Ba-Ca-Pd compound BaCa3Pd (space group I4mm, tetragonal), neutral palladium vacancy defect, 25 atoms per supercell, pure elements as reference by optB86b-vdW (remark: doubtful: it includes the strain energy of another functional's geometry) → E_f 1.57 eV
Y2FeRh2Ir2B4 (space group Fmmm, orthorhombic) by DFT-r2SCAN → elastic tensor component C11 434 GPa, elastic tensor component C12 99.5 GPa, elastic tensor component C13 111 GPa, elastic tensor component C22 314 GPa, elastic tensor component C23 148 GPa, elastic tensor component C33 416 GPa
RbLiTeBr6 (space group P312) by PET-MAD-S 1.6 (machine-learned potential) (remark: without LO-TO splitting) → ω_max(Γ) 256 cm^-1
Co-Pt-Ni compound CoPt3Ni4 (space group P4/mmm, tetragonal) by TASK → theoretical energy gap 0.00 eV
LiSr3Be3(BO3)3F4 (space group R3m, rhombohedral) by GW (G0W0 from r2SCAN) → theoretical energy gap 8.42 eV
Ti-Co-Ni compound Ti6CoNi5 (space group C2/m, monoclinic) by DFT-r2SCAN → electronic density of states at the Fermi level N(EF) 0.75 per eV per atom
Cs2BiVO6 (space group Pnma), temperature: 900, bands: hse06, carriers: electrons, doping: 19 by r2SCAN's bands fitted to HSE06's (with spin-orbit coupling) → E_CBM − E_VBM of the bands used (HSE06+SOC) 2.76 eV
CeNp2Zr3N6 (space group C2/m) by DFT-r2SCAN → absolute local spin moment on Np including SOC 2.74 μ_B
C38H40Cl6N6O2S2 (space group P-1, triclinic) by rVV10 → minimum optical phonon frequency ω_min at the Γ point (imaginary modes negative) 34.00 cm^-1
La4NiCo3O12 (lanthanum nickel cobalt oxide) (space group P-1, triclinic) by r2SCAN+U → magnetization 0.35 T
Cs2RbOF (space group Cmcm, orthorhombic) by r2SCAN+rVV10 → E_hull 47 meV per atom, atomisation energy per atom 3.06 eV/atom, volumetric mass density 4.70 g/cm^3
SrPd2AsP3 (space group Imm2, orthorhombic), +0.8% biaxial strain parallel to (010) by HSE12s → E_strain 1.607 meV per atom, direction-averaged in-plane stress σip (positive for tension) 1.550 GPa